Calculated properties

Calculations on γ-BrCu with r²SCAN yield a cell volume (8 atoms) of 180.9 Å³ and a volume per atom of 22.61 Å³.
With SevenNet-0 (machine-learned potential), we obtain for monoclinic Ba4PdP (barium palladium phosphide) (P2/m, monoclinic) a volume of the unit cell of 315.8 Å³, a number of atoms in the cell of 6 and a volume per atom of 52.62 Å³.
With GGA-PBEsol, we obtain for rhombohedral Ag2PbSnCl6 (silver lead tin chloride) (R3, rhombohedral) a volume of the conventional unit cell (hexagonal axes) of 800.4 Å³, a number of formula units Z of 3 and a volume per atom of 26.68 Å³.
Calculations on orthorhombic Ti2NbZn intermetallic (Cmmm, orthorhombic) with HSE yield a unit cell volume of 132.7 Å³ and a number of formula units Z of 2.
Calculations on rhombohedral ordered AlP0.2As0.8 (R3m, rhombohedral) with PBEsol+D3(BJ) yield a volume of the unit cell (hexagonal axes, 30 atoms) of 666.0 Å³ and a volume per atom of 22.20 Å³.
Calculations on monoclinic PtPdNi2Ge4 (platinum palladium nickel germanide) (Pm, monoclinic) with DFT-LDA yield a unit cell volume of 115.4 Å³ and a number of formula units Z of 1.
With HSE, we obtain for orthorhombic La4RuCu3 intermetallic (Pmm2, orthorhombic) a cell volume V (8 atoms) of 201.7 Å³.
With r²SCAN, we obtain for SrNiSi (P4/nmm) a unit cell volume of 141.2 Å³ and a number of formula units Z of 2.
With PET-OMat-S (machine-learned potential), we obtain for tetragonal Be (P42/mnm, tetragonal) a volume of the unit cell (4 atoms) of 32.05 Å³ and a volume per atom of 8.012 Å³.
With LC-ωPBE, we obtain for K2NaLiZn2Se4 (C222) a volume of the conventional unit cell of 481.6 Å³, a number of atoms in the cell of 20 and a volume per atom of 24.08 Å³.
Calculations on rhombohedral SrNiAuGa intermetallic (R3m, rhombohedral) with GGA-PBEsol yield a volume of the unit cell (hexagonal axes, Z = 3) of 253.1 Å³.
With r²SCAN, we obtain for tetragonal CaCu2O8Pb2Tl2 (I4/mmm, tetragonal) a unit-cell volume (Z = 2) of 422.4 Å³.
Calculations on orthorhombic IrPt2Ag intermetallic (Pmmm, orthorhombic) with vdW-DF-cx yield a cell volume V of 61.12 Å³ and a number of atoms in the cell of 4.
With r2SCAN+SOC, we obtain for HfZrVN3 (P-6m2) a volume of the conventional unit cell (12 atoms) of 129.0 Å³.
With BLYP, we obtain for monoclinic Sr2YTaO6 (strontium yttrium tantalum oxide) (P21/c, monoclinic) a conventional cell volume (20 atoms) of 295.2 Å³.
Calculations on orthorhombic Mo2Co5Rh intermetallic (Amm2, orthorhombic) with PET-OMat-S (machine-learned potential) yield a cell volume V (Z = 2) of 192.1 Å³.